DFT results

- Hf$_6$Al$_7$ (R-3m): r²SCAN conventional cell volume (hexagonal axes, 39 atoms) 708.2 Å³
- HfZrO$_4$ (Pc): PET-OMat-S+D3(BJ) (machine-learned potential) conventional cell volume 134.6 Å³, number of atoms in the cell 12
- HfTiC$_2$ (P4/mmm): r²SCAN conventional cell volume (4 atoms) 45.60 Å³
- Mg$_2$NiSn (F-43m): r²SCAN conventional cell volume (Z = 4) 276.2 Å³
- CrCo$_7$ (P4/mmm): r²SCAN (remark: doubtful) conventional cell volume 89.48 Å³, number of atoms in the cell 8
- CsKTeSe (P3m1): sX-LDA conventional cell volume 162.6 Å³, number of formula units Z 1
- EuInBS$_4$ (P-42c): r2SCAN+rVV10 conventional cell volume 293.0 Å³, number of formula units Z 2
- MgYCu$_2$ (P4/mmm): GGA-PBEsol conventional cell volume (Z = 1) 70.87 Å³
- PtNi$_2$In$_4$ (R-3m): MACE-MPA-0 (machine-learned potential) conventional cell volume (hexagonal axes) 420.3 Å³, number of formula units Z 3
- rock-salt GeTe: GGA-PBEsol conventional cell volume (Z = 4) 205.9 Å³
- TiB (Pnma): HSE06+D3 conventional cell volume (8 atoms) 80.24 Å³
- Ti$_4$Te$_5$S (C2/m): PET-MAD-S 1.6 (machine-learned potential) conventional cell volume 474.8 Å³, number of formula units Z 2
- MgCdZn$_4$S$_4$Se$_2$ (C222): GGA-PBE conventional cell volume (Z = 2) 544.9 Å³
- Be2C (Fm-3m): MS2 conventional cell volume 79.92 Å³, number of formula units Z 4
- Ir$_8$O (P-3m1): r²SCAN conventional cell volume (18 atoms) 263.7 Å³
- Ga$_2$AlSb$_3$ (C222$_1$): GGA-PBEsol conventional cell volume 690.0 Å³, number of atoms in the cell 24, volume per atom 28.75 Å³
- periclase (MgO): PBE+D3(BJ) conventional cell volume 76.13 Å³, number of formula units Z 4, volume per atom 9.517 Å³
- InTlF$_6$ (R-3): PET-MAD-S 1.6 (machine-learned potential) conventional cell volume (hexagonal axes) 359.0 Å³, number of formula units Z 3
- MgMo$_2$O$_4$ (I-4m2): r²SCAN conventional cell volume (Z = 4) 298.8 Å³
- Ru$_4$Ni (Immm): PET-OMat-S (machine-learned potential) conventional cell volume (10 atoms) 132.9 Å³
- Ag$_2$Te$_{17}$ (C2): r2SCAN+rVV10 conventional cell volume (Z = 2) 1245 Å³
- GePO3F (P2_1/c): r2SCAN+rVV10 conventional cell volume (Z = 4) 337.7 Å³, volume per atom 14.07 Å³
- KHTe2O6F2 (P-1): r2SCAN+rVV10 conventional cell volume (Z = 1) 182.3 Å³, volume per atom 15.19 Å³
- Ga$_2$B$_2$P$_3$Sb (R3m): r2SCAN0 conventional cell volume (hexagonal axes) 414.7 Å³, number of atoms in the cell 24, volume per atom 17.28 Å³
- Zn$_8$S$_7$Se (P3m1): Stillinger-Weber (force field) conventional cell volume 322.9 Å³, number of formula units Z 1, volume per atom 20.18 Å³
- Ti4Ni4In2SbAs (I-4): GGA-PBEsol conventional cell volume (24 atoms) 390.1 Å³, volume per atom 16.25 Å³
- Sc$_4$Pd$_4$SnPb (P4/m): HSE conventional cell volume (10 atoms) 192.4 Å³, volume per atom 19.24 Å³
- Sc8Fe2InGa5 (I4/mmm): PET-OMat-S (machine-learned potential) conventional cell volume 591.5 Å³, number of formula units Z 2
- Pb$_3$SnRu$_2$O$_9$ (P4/mmm): GGA-PBEsol conventional cell volume 189.8 Å³, number of atoms in the cell 15
- CaGaSiH (P3m1): r²SCAN conventional cell volume (Z = 1) 68.93 Å³, volume per atom 17.23 Å³
- PdSn$_2$ (Fm-3m): LDA conventional cell volume (12 atoms) 261.4 Å³
- Cd$_3$La$_4$Ge (P4/mmm): PET-OMAD-S (machine-learned potential) (remark: doubtful: it relaxed to a cell whose proportions differ from the given one's by over 8%) conventional cell volume (8 atoms) 221.3 Å³